Computed values

Calculations on C12H17MnN3 [P-1] with r2SCAN+rVV10 shifted to the HSE06 gap yield a zero-frequency electronic refractive index of 1.69, an ε∞ of 2.85, a refractive index at 589 nm of 1.71, a long-wavelength Δn of 0.107, an optical birefringence at 589 nm of 0.114 and a reciprocal dispersive power of 37. Calculations on Ba3GaS4Cl [Pnma] with r2SCAN+rVV10 yield a ⟨V_Bader⟩(Ba) of 26.5 Å³, a ⟨V_Bader⟩(Ga) of 11.4 Å³, a ⟨V_Bader⟩(S) of 31.1 Å³ and a ⟨V_Bader⟩(Cl) of 31.5 Å³.